- Cd3Hg3Se5Te (space group #156), (10-10) in-plane biaxial strain of -0.5%: Stillinger-Weber (force field) lowest optical phonon at the zone centre (negative if imaginary) 24.86 cm⁻¹
- AsGaInSb (space group #25): DFT-LDA lowest optical phonon at the zone centre (negative if imaginary) 33.43 cm⁻¹